Computed values

L21 TaFe2Al by GGA-PBE → unit cell volume (Z = 4) 207.5 Å³, volume per atom 12.97 Å³
NbTaC2 in P4/mmm, #123 by PET-MAD-S 1.6 (machine-learned potential) → unit cell volume (4 atoms) 44.82 Å³, volume per atom 11.20 Å³
MgReN2 in P6_3/mmc, #194 by GGA-PBEsol → cell volume V (8 atoms) 77.55 Å³
Mn2CuAlSi3 in I4mm by r2SCAN meta-GGA → cell volume V 161.6 Å³, number of atoms in the cell 14
K2HgF6 in Fm-3m, #225 by PET-MAD-S 1.6 (machine-learned potential) → unit-cell volume (Z = 4) 578.7 Å³, volume per atom 16.08 Å³
CdHgZn2Se4 in R3m, #160 by r2SCAN meta-GGA → cell volume (hexagonal axes) 620.6 Å³, number of formula units Z 3, volume per atom 25.86 Å³
Ba3SrIn2Ga2O10 in P1, #1 by GGA-PBEsol → cell volume V (18 atoms) 276.2 Å³
KMgH2F in P4/mmm by r²SCAN+rVV10 → volume of the conventional unit cell 62.50 Å³, number of formula units Z 1
tetrapalladium sulfide in P-42_1c, #114 by r2SCAN meta-GGA → unit-cell volume 149.0 Å³, number of atoms in the cell 10
Cu2Si in P4/nmm by r²SCAN+SOC → cell volume V 75.94 Å³, number of formula units Z 2
BaCaMnS3 in Cmcm, #63 by r²SCAN+rVV10 → unit-cell volume (Z = 4) 590.2 Å³
TaZrCo4Mo2 in P-4m2 by PET-OMat-S (machine-learned potential) → volume of the conventional unit cell (Z = 1) 111.5 Å³
hexagonal trilithium antimonide by GGA-PBE → volume of the conventional unit cell (8 atoms) 158.0 Å³
Rb2Sr3I8 in R-3m, #166 by r2SCAN meta-GGA → volume of the unit cell (hexagonal axes, 39 atoms) 2063 Å³
rock-salt BaSe in Fm-3m by vdW-DF-cx → conventional cell volume (Z = 4) 283.0 Å³
Pd5Ag2Te in I4mm, #107 by r2SCAN meta-GGA → cell volume V (Z = 2) 265.1 Å³